DFT results

Crystal  Symmetry  Theory  Net moment [μB per atom]
CsMo2O3(PO4)2  P21/c  r2SCAN+U  0.00
La2WO6  Ccce  GGA-PBE  0.00